DFT results

At the r2SCAN meta-GGA level, the (0001) face of Mn12Ge5 in R32, rhombohedral shows a surface energy of 1.47 J/m2.